Calculated properties

Au8Cd3 (C2/m) by HSE06 -> calculated band gap 0.00 eV
Ba₂RhNbO₆ (#225), calculated at 300 K by r²SCAN -> median free path (heat carriers) 56 nm, median speed (heat carriers) 3.1 km/s, median lifetime (heat carriers) 11 ps
ilmenite-type ZnSiO3 (R-3) by r²SCAN -> nearest neighbours (Si–O) 1.77 Å, nearest neighbours (Zn–O) 1.97 Å
Ba₂CaMg₉ (#166) by r²SCAN -> width of hyperbolic range 0.00 eV, mean interband ε2 from 800 to 2500 nm 43
2H-VS2 (P63/mmc), (0001) surface, ending in S over V by r²SCAN+rVV10 -> moment within spheres of topmost atoms (V) 0.92 μB
PdSn (#63) by GGA-PBEsol -> calculated band gap 0.00 eV; vs experiment: PdSn (B31, Pnma): band gap = 0 eV (a metal, no gap)
ScAlO₃ (100) on top of orthorhombic perovskite BaTiO₃ (010) by r²SCAN+rVV10 with HSE06 band edges -> valence offset (film less substrate) -0.39 eV, conduction offset (film less substrate) 2.63 eV
Lu₂WO₆ (#13) by Boltzmann equation in the hybrid HSE06 -> share of the lattice thermal conductivity that is tunnelling between modes at 300 K by the Boltzmann equation in HSE06 11.04 %, ratio of the best direction's lattice thermal conductivity to the worst's at 300 K by the Boltzmann equation in HSE06 1.35, lattice thermal conductivity in its worst direction at 300 K by the Boltzmann equation in HSE06 3.74 W/(m K), mean width of the phonons, as a share of their frequency, at 300 K by the Boltzmann equation in HSE06 2.11 %, mean lattice thermal conductivity in HSE06 at 300 K 4.51 W/(m K)
δ-Y₂S₃ by r²SCAN + spin-orbit coupling -> undoped Seebeck coefficient (best conducting, 900 K) -576 μV/K, undoped Seebeck coefficient (second, 900 K) 174 μV/K, undoped Seebeck coefficient (third, 900 K) 490 μV/K
Co₂₈Ni (#217) by r²SCAN -> nearest neighbours (Co–Co) 2.20 Å, nearest neighbours (Co–Ni) 2.65 Å
ZnGa₂S₄ (#166) by r²SCAN+rVV10 shifted to the HSE06 gap -> calculated onset above band gap 0.55 eV, onset of direct absorption at 10 per μm 4.22 eV, direct absorption at 589 nm 0.00 per μm, efficiency of an ideal solar cell 0.5 μm thick by direct absorption 7.0 %
Pt3CuAl2 (P3m1), +3.6% biaxial strain in the (0001) plane by PET-MAD-S 1.6 (machine-learned potential) -> lowest optical phonon at the zone centre (negative if imaginary) 43.93 cm⁻¹
amorphous Si62B30C8 at 2.505 g/cm³ by r²SCAN+rVV10 (remark: a learned potential made the glass; this method failed its lab check; its conductivities tend to be low) -> Allen-Feldman thermal conductivity at 300 K 0.796 W/(m K), thermal diffusivity at 300 K 0.388 mm²/s
Tl₂InAt₃ (#71) by r²SCAN+rVV10 -> electrons per atom (filled shells, In 5p) 1.0, band centre from the valence band top (filled shells, In 5p) -3.37 eV, electrons per atom (filled shells, At 6p) 5.1, band centre from the valence band top (filled shells, At 6p) -2.21 eV
GaN/amorphous Ga₀.₇La₀.₃O₁.₂₉N₀.₁₄ interface by r²SCAN with hybrid band edges (remark: a learned potential made the glass; this method failed a lab check: barrier for electrons) -> electron barrier 0.862 eV
Y3NiHfN5 (R3m) by r²SCAN -> calculated least direct gap 0.48 eV